Calculated properties

Zr2Ni7 (C2/m)
functional: PET-OMat-S (machine-learned potential)
unit-cell volume: 231.3 Å³
number of atoms in the cell: 18

aluminum vanadium oxide (AlVO4) (Cmcm, orthorhombic)
functional: MACE-MPA-0 (machine-learned potential)
volume of the unit cell: 273.6 Å³
number of formula units Z: 4
volume per atom: 11.40 Å³

Ti2WS8 (Pm)
functional: r²SCAN+rVV10
volume of the unit cell (22 atoms): 420.0 Å³

chromium selenide (CrSe) (P4_2/mmc, tetragonal)
functional: r²SCAN+rVV10
cell volume (4 atoms): 93.92 Å³
volume per atom: 23.48 Å³

cesium tin chloride (Cs6SnCl8) (R-3, rhombohedral)
functional: r²SCAN+rVV10
volume of the conventional unit cell (hexagonal axes): 1690 Å³
number of atoms in the cell: 45

As4Te3 (R-3m)
functional: SevenNet-l3i5 (machine-learned potential)
volume of the conventional unit cell (hexagonal axes): 582.8 Å³
number of formula units Z: 3
volume per atom: 27.75 Å³

intermetallic HfZr2Ru3 (P4/mmm, tetragonal)
functional: r2SCAN
conventional cell volume: 103.0 Å³
number of atoms in the cell: 6

Al2AsSb (R3m)
functional: PET-OMAD-S (machine-learned potential)
cell volume V (hexagonal axes): 311.2 Å³
number of formula units Z: 3
volume per atom: 25.93 Å³

lanthanum technetium bromide (La2Tc2Br) (P6_3/mmc, hexagonal)
functional: r²SCAN+rVV10
unit cell volume (Z = 2): 262.3 Å³

Ag2In2SeS3 (C2, monoclinic)
functional: r²SCAN+rVV10
volume of the conventional unit cell (16 atoms): 400.0 Å³

Rb2RuBr4F2 (C2/m, monoclinic)
functional: r²SCAN+rVV10
conventional cell volume: 497.9 Å³
number of formula units Z: 2

Al4Sb3P (P-43m, cubic)
functional: PBE+D3
unit cell volume: 215.8 Å³
number of atoms in the cell: 8
volume per atom: 26.98 Å³

ThCuSbO (P4/nmm)
functional: MACE-MPA-0 (machine-learned potential)
unit-cell volume (8 atoms): 153.3 Å³

strontium ruthenium phosphide (SrRu2P2) (Fmmm, orthorhombic)
functional: MACE-MPA-0 (machine-learned potential)
unit cell volume (Z = 4): 372.7 Å³
volume per atom: 18.63 Å³

intermetallic Pt5Cu2 (C2/c, monoclinic)
functional: r2SCAN
unit-cell volume: 402.6 Å³
number of formula units Z: 4

Zn32PoO16S15 (I-4)
functional: r²SCANh
unit cell volume (128 atoms): 1972 Å³

In4Si3GeO14 (R-3m, rhombohedral)
functional: MACE-MPA-0 (machine-learned potential)
unit-cell volume (hexagonal axes): 669.6 Å³
number of atoms in the cell: 66

InGa3PNSb2 (Pmm2, orthorhombic)
functional: PET-OMAD-S (machine-learned potential)
unit cell volume: 178.2 Å³
number of atoms in the cell: 8
volume per atom: 22.28 Å³

cesium lithium zirconium fluoride (CsLiZrF6) (P312, trigonal)
functional: PBEsol
conventional cell volume (Z = 1): 166.5 Å³

gadolinium ruthenium oxide (GdRuO4) (C2/c, monoclinic)
functional: r2SCAN
volume of the unit cell (Z = 4): 294.7 Å³
volume per atom: 12.28 Å³

intermetallic HfIr7 (Fm-3m, cubic)
functional: PBEsol
unit-cell volume: 465.6 Å³
number of atoms in the cell: 32

MnSe (P63mc)
functional: PBEsol
remark: not the ground state
volume of the conventional unit cell (Z = 2): 99.36 Å³

SrAu2SiSe4 (I222, orthorhombic)
functional: r²SCAN+rVV10
volume of the conventional unit cell (16 atoms): 415.4 Å³

calcium aluminum germanide (CaAl2Ge2) (P-3m1, trigonal)
functional: PBE
conventional cell volume (5 atoms): 109.6 Å³